formula; symmetry; system; method; remark; result
In₆MoO₁₂; R3̄, #148; vacancy on the In sublattice, growth conditions most conducive to defect formation; r2SCAN with HSE06 band edges; further charges may be stable; defect formation energy at mid-gap 4.38 eV
coesite (SiO2); C2/c; Al on Si's site, site 8f at 0.22 0.41 0.46; r2SCAN with HSE06 band edges; further charges may be stable; "zero-phonon line for electron capture in charge state 0 5.37 eV; reorganization energy for electron capture by the q = 0 defect 1.50 eV; average phonon energy ⟨ħω⟩ for electron trapping at a defect of charge 0 87 meV; lower limit on the Huang–Rhys factor for electron capture by a center of charge 0 17.3; classical activation energy for non-radiative electron capture by a centre of charge 0 2.48 eV; PL band maximum ħω_max for radiative capture of a CBM electron in charge state 0 3.86 eV"
LaScIn₆; P4/mmm, #123; -; DFT (r2SCAN); -; "C11 94.0 GPa; C12 41.3 GPa; C13 41.5 GPa; C33 94.9 GPa; C44 30.2 GPa; C66 26.8 GPa"
C₈H₇BrO₂Ru; P1̄, #2; -; r2SCAN+rVV10; -; electron effective mass m* 3.30 m_0
MgHfPd₂Cu₂Al₂; P4̄m2, #115; -; DFT (r2SCAN); -; "ratio of absorption cross-section to particle volume for a small sphere suspended in water at wavelengths of 400 to 700 nm 20 μm²/μm³; ratio of absorption cross-section to particle volume for a small sphere suspended in water at wavelengths of 700 to 1350 nm 6.2 μm²/μm³"
RbBe2(BO3)F2; R32; -; DFT (r2SCAN); without LO-TO splitting; top zone-centre optical mode 1305 1/cm
TiSnVS₆; P3̄1c, #163; -; r2SCAN+rVV10; -; "volumetric mass density 3.752 g/cm³; mean distance to the closest neighbouring atom 2.419 angstrom; lattice parameter a 6.066 angstrom; unit cell dimension c 11.38 angstrom; ⟨d⟩ from the V site to its 6 NNs 2.398 angstrom"
Na₂AlCrO₄; P2/m, #10; -; r2SCAN+U; -; "hole effective mass along the b axis 2.0 m_0; effective hole mass 8° away from the [101] direction 5.1 m_0; effective hole mass 3° away from the [101̄] direction 22 m_0"
GeSiO₄; Fdd2, #43; -1.5% strain applied along the [001] axis; MS0; -; calculated VBM–CBM gap 5.09 eV
CoCuAs; P4/nmm, #129; -; DFT (r2SCAN); -; "resistivity–mean free path product along the worst axis 16.3 ×10⁻¹⁶ Ω m²; transport spin polarization Pt 46 %"
Mn(SeO3)2; P21/c; -; r2SCAN+U and HSE06; -; static dielectric constant ε0 9.7
TaRhCu₂; I4̄m2, #119; -; DFT (r2SCAN); -; "ratio of absorption cross-section to particle volume for a small sphere suspended in water at wavelengths of 400 to 700 nm 9.7 μm²/μm³; ratio of absorption cross-section to particle volume for a small sphere suspended in water at wavelengths of 700 to 1350 nm 4.0 μm²/μm³"
Bi6TeO12; R-3; -; DFT (r2SCAN); -; "frequency of the most intense IR-active phonon 239 1/cm; absolute infrared intensity of the most intense band 3360 km/mol; total integrated IR intensity 19515 km/mol; frequency of the highest polar LO mode 682 1/cm"
film of cubic SrF₂ (111) on tetragonal Sr₃SiO₅ (101); -; -; r2SCAN+rVV10 with HSE06 band edges; -; "valence-band offset (SrF₂ minus Sr₃SiO₅) -4.60 eV; conduction-band offset (SrF₂ minus Sr₃SiO₅) -1.14 eV"
CaCuP₄O₁₂; C2/c, #15; -; DFT (r2SCAN); -; "C44 23.9 GPa; C55 30.3 GPa; C66 22.1 GPa; C15 9.8 GPa; C25 -0.8 GPa; C35 0.3 GPa"
NiCu; P6₃/mmc, #194; -; DFT (r2SCAN); -; "lightness (L*) 84; a* value 0.00; color parameter b* 4; CIELAB chroma 4"
Sr₂LaPt₄Ga₃; P4̄m2, #115; -; DFT (r2SCAN); -; "5d orbital population per La atom (occupied states) 2.3; mean energy of the filled lanthanum 5d states measured from the Fermi level -2.90 eV; 4f orbital population per La atom (occupied states) 0.2; mean energy of the filled lanthanum 4f states measured from the Fermi level -2.58 eV; 5d orbital population per Pt atom (occupied states) 9.1; mean energy of the filled platinum 5d states measured from the Fermi level -3.37 eV"
ScPS4; P21/c; -; r2SCAN+rVV10; -; electron effective mass m* 2.30 m_0
IrSF; P3m1, #156; -; DFT (LDA); -; volume per atom 14.4 A^3/atom
HfNiAs; P6₃/mmc, #194; -; hybrid DFT (HSE06); -; "average DOS within approximately ±0.2 eV of the Fermi level 0.448 states/eV per atom; G_VRH 80.28 GPa; isotropic Young's modulus in the Voigt–Reuss–Hill (VRH) scheme 208.5 GPa; elastic modulus C11 313.9 GPa; elastic modulus C12 176.7 GPa; elastic modulus C13 100.8 GPa"
BaRhSn; C2/m, #12; -; DFT (r2SCAN); -; resistivity–mean free path product along the worst axis 77.3 ×10⁻¹⁶ Ω m²
La₂PtNiZn₄; Amm2, #38; with the lattice vectors of La₂PtAuZn₄; hybrid DFT (HSE06); -; calculated VBM–CBM gap 0.00 eV
NbRu₃Si₂; P4/mmm, #123; -; DFT (r2SCAN); -; "shortest Ru–Si bond length 2.47 angstrom; shortest Nb–Ru bond length 2.79 angstrom"
AgPdSe₂; R3m, #160; -; DFT (r2SCAN); -; "⟨q_Bader⟩(Ag) 0.32 e; ⟨q_Bader⟩(Pd) 0.30 e; ⟨q_Bader⟩(Se) -0.31 e"